formula  space group  method  result
Nd₃FeO₆  Cmc2₁, #36  r²SCAN+U shifted to the HSE06 gap  n(0) 1.99; high-frequency dielectric constant 3.96; optical constant n at 589 nm 2.03; optical anisotropy Δn in the long-wavelength limit 0.030; birefringence value (Δn) at λ = 589 nm 0.033; Abbe number Vd 33
Li₄CoHfO₆  C2, #5  r²SCAN+U shifted to the HSE06 gap  n(0) 2.17; high-frequency dielectric constant 4.70; optical constant n at 589 nm 2.30; optical anisotropy Δn in the long-wavelength limit 0.107; birefringence value (Δn) at λ = 589 nm 0.135; Abbe number Vd 10
RbTlAu₂S₂  Amm2, #38  r²SCAN+rVV10 shifted to the HSE06 gap  n(0) 2.53; high-frequency dielectric constant 6.39; optical constant n at 589 nm 2.79; optical anisotropy Δn in the long-wavelength limit 0.319; birefringence value (Δn) at λ = 589 nm 0.332; direct absorption onset at α = 1 μm⁻¹ 2.08 eV
K₂CeSbSe₄  P2/m, #10  r²SCAN+rVV10 shifted to the HSE06 gap  n(0) 2.48; high-frequency dielectric constant 6.14; optical constant n at 589 nm 2.66; optical anisotropy Δn in the long-wavelength limit 0.239; birefringence value (Δn) at λ = 589 nm 0.348; direct absorption onset at α = 1 μm⁻¹ 3.15 eV
La₅InSe₈  I4̄, #82  r²SCAN+rVV10 shifted to the HSE06 gap  n(0) 3.00; high-frequency dielectric constant 9.00; optical constant n at 589 nm 3.32; optical anisotropy Δn in the long-wavelength limit 0.052; birefringence value (Δn) at λ = 589 nm 0.013; direct absorption onset at α = 1 μm⁻¹ 1.85 eV
Li₃NpV₂S₆  C2/m, #12  r²SCAN shifted to the HSE06 gap  n(0) 2.83; high-frequency dielectric constant 8.00; optical constant n at 589 nm 2.53; optical anisotropy Δn in the long-wavelength limit 0.713; birefringence value (Δn) at λ = 589 nm 1.129; direct absorption onset at α = 1 μm⁻¹ 1.41 eV
CeGdH₂Br₄  P6̄m2, #187  r²SCAN+rVV10 shifted to the HSE06 gap  n(0) 1.91; high-frequency dielectric constant 3.65; optical constant n at 589 nm 1.94; optical anisotropy Δn in the long-wavelength limit 0.077; birefringence value (Δn) at λ = 589 nm 0.088; Abbe number Vd 41
PdU₂S₄  Fdd2, #43  r²SCAN shifted to the HSE06 gap  n(0) 3.58; high-frequency dielectric constant 12.8; optical constant n at 589 nm 3.39; optical anisotropy Δn in the long-wavelength limit 0.651; birefringence value (Δn) at λ = 589 nm 0.483; direct absorption onset at α = 1 μm⁻¹ 1.11 eV
Rb2PuO4  I4/mmm  r²SCAN shifted to the HSE06 gap  n(0) 1.92; high-frequency dielectric constant 3.69; optical constant n at 589 nm 1.98; optical anisotropy Δn in the long-wavelength limit 0.002; birefringence value (Δn) at λ = 589 nm 0.036; direct absorption onset at α = 1 μm⁻¹ 3.74 eV
K₃Ac₃NpO₈  R3̄m, #166  r²SCAN shifted to the HSE06 gap  n(0) 1.79; high-frequency dielectric constant 3.20; optical constant n at 589 nm 1.82; optical anisotropy Δn in the long-wavelength limit 0.104; birefringence value (Δn) at λ = 589 nm 0.110; Abbe number Vd 30
Bi₂ScRhO₆  P2₁/c, #14  r²SCAN shifted to the HSE06 gap  n(0) 2.52; high-frequency dielectric constant 6.34; optical constant n at 589 nm 2.64; optical anisotropy Δn in the long-wavelength limit 0.036; birefringence value (Δn) at λ = 589 nm 0.049; Abbe number Vd 16
Ba4Zr3O10  I4/mmm  r²SCAN shifted to the HSE06 gap  n(0) 2.01; high-frequency dielectric constant 4.03; optical constant n at 589 nm 2.05; optical anisotropy Δn in the long-wavelength limit 0.022; birefringence value (Δn) at λ = 589 nm 0.024; Abbe number Vd 37
C₅H₇Cl₂NO₂  P2₁/c, #14  r²SCAN+rVV10 shifted to the HSE06 gap  n(0) 1.74; high-frequency dielectric constant 3.04; optical constant n at 589 nm 1.79; optical anisotropy Δn in the long-wavelength limit 0.237; birefringence value (Δn) at λ = 589 nm 0.275; Abbe number Vd 22
AgScTe₂  P4̄2₁m, #113  r²SCAN+rVV10 shifted to the HSE06 gap  n(0) 3.45; high-frequency dielectric constant 11.9; optical constant n at 589 nm 5.76; optical anisotropy Δn in the long-wavelength limit 0.114; birefringence value (Δn) at λ = 589 nm 1.212; direct absorption onset at α = 1 μm⁻¹ 1.49 eV
Cs₆AtBr₅  C2/m, #12  r²SCAN+rVV10 shifted to the HSE06 gap  n(0) 1.65; high-frequency dielectric constant 2.74; optical constant n at 589 nm 1.68; optical anisotropy Δn in the long-wavelength limit 0.001; birefringence value (Δn) at λ = 589 nm 0.001; Abbe number Vd 32
Ra₂EuNbO₆  Fm3̄m, #225  r²SCAN shifted to the HSE06 gap  n(0) 1.99; high-frequency dielectric constant 3.95; optical constant n at 589 nm 2.02; Abbe number Vd 37; direct absorption onset at α = 1 μm⁻¹ 3.64 eV; calculated onset energy in excess of the band gap Eg 0.04 eV